First-principles data

## BAl₂As₂Sb (#119)
GGA-PBEsol results
volume per atom: 21.5 Å^3/atom

## fluorite-type CoSi₂, uniaxial strain ∥ [110]: +2%
PET-MAD-S 1.6 (machine-learned potential) results
strain energy per atom: 2.942 meV per atom
axial stress under uniaxial loading (tensile positive): 3.972 GPa

## VAlN₂ (#115)
optB88-vdW results
density of states within about 0.2 eV of the Fermi energy: 0.616 states/eV per atom
Fermi-surface average of v_F: 1.664 10⁵ m/s
spin polarization around the Fermi energy: 50.73 %
max. atomic spin moment m_s: 1.527 μ_B

## LiPS2 (C2/c)
HSE06+D3 results
calculated band gap: 2.71 eV

## RuRhAl2 (P4/mmm), 1 + 1 superlattice
LDA (VWN) results
remark: doubtful
density of states within about 0.4 eV of the Fermi energy: 0.407 states/eV per atom

## Hg₃Zn₃Te₅Se (#157)
GGA-PBE results
E_form: -0.40 eV per atom

## MgNi₆O₇ (#148)
r²SCAN+U results
largest atomic magnetic moment: 1.66 μ_B
saturation magnetization: 0.00 T
ferromagnetic stabilization energy relative to the lowest competing magnetic order: -93 meV per magnetic atom

## Li3In (Fm-3m), (110) surface, 9.4 Å film
GGA-PBE results
surface energy σ: 0.64 J/m^2

## SnSi₃ (#156), (0001) plane strained biaxially by +2%, remaining dimensions unchanged
r2SCAN meta-GGA results
average nearest-neighbor distance ⟨d_NN⟩: 2.448 angstrom
shortest Si–X distance (X in the first shell): 2.377 angstrom
maximum distance from Si to its first-shell neighbors: 2.625 angstrom

## LiPt (#187)
PW91 results
Fermi-surface average of v_F: 8.855 10⁵ m/s
Drude plasma energy ħω_p averaged over directions: 6.973 eV
ω_p (basal plane): 8.181 eV
Drude ħω_p (c-axis component): 3.469 eV
ρ × λ (directional average): 9.559 10⁻¹⁶ Ω m²
ab-plane ρ × λ: 7.130 10⁻¹⁶ Ω m²

## α-GeSe, freestanding sheet, 1-layer slab
rev-vdW-DF2 results
cleavage energy: 0.48 J/m^2

## Rb₂Ag₂Ni(CN)₄ (#12)
r2SCAN meta-GGA results
net spin moment: 0.00 μB/atom